Calculated properties

LaSc2O4 (space group Cmcm) | DFT (r2SCAN) | cell volume V 356.4 Å³ | number of formula units Z 4
Hf6C5O (space group C2/m) | DFT (r2SCAN) | conventional cell volume 297.4 Å³ | number of formula units Z 2
Ca3Zn2Ge4 (space group C2/m) | DFT (r2SCAN) | unit cell volume 380.7 Å³ | number of formula units Z 2
In2SnTe (space group I-42d) | GAM | cell volume (16 atoms) 659.0 Å³ | volume per atom 41.19 Å³
AuCl (space group P63/mmc) | DFT (PBEsol) (remark: doubtful: it relaxed to a cell whose proportions differ from the given one's by over 8%) | conventional cell volume (Z = 2) 102.9 Å³
Pb4SSe2Te (space group C2/m) | DFT (PBEsol) | unit cell volume 461.7 Å³ | number of formula units Z 2
Sn4GeSe5 (space group I4) | DFT (PBEsol) | unit-cell volume 512.0 Å³ | number of formula units Z 2 | volume per atom 25.60 Å³
YInO3 (space group Pna21) | DFT (PBEsol) | cell volume 258.9 Å³ | number of formula units Z 4